Calculated properties

AgZnAuSiTe4 (I-4, No. 82) was studied in DFT (r2SCAN), where its magnetization M equals 0.0 Bohr magnetons per atom.
ordered In0.125Ga0.375Al0.5Sb (R3m, No. 160) was studied in mTASK, where its theoretical direct gap E_g,dir equals 0.883 eV.
ScAu8Ga2 (C2/m, No. 12) was studied in DFT (r2SCAN), where its average volume per atom equals 18 Å³ per atom.
Within DFT (LDA), tetragonal PbO is found to have a lowest Γ-point phonon frequency excluding acoustic modes (imaginary reported as negative) of 91.03 1/cm.
Within r2SCAN+rVV10, the In2SiF6(010) surface (Fmmm, No. 69) (terminated by 2 F, with In2SiF2 beneath) is found to have a half the trace of the surface stress tensor (tensile positive) of 0.1 N/m.
Within DFT (PBEsol), KCuSi4O9 (C2/m) is found to have a density of 2.45 g/cm3 and an energy relative to competing phases of 53 meV per atom.
the Lu3As5O12(10-10) surface (R3, No. 146) was studied in DFT (r2SCAN), where its specific surface energy equals 0.7 J/m².
LaRuPtGe2 (P4/nmm) was studied in DFT (r2SCAN), where its electric field gradient asymmetry η at the lanthanum nucleus equals 0.00, its EFG V_zz (Ru) equals 9.12 ×10²¹ V/m² and its electric field gradient asymmetry η at the ruthenium nucleus equals 0.00.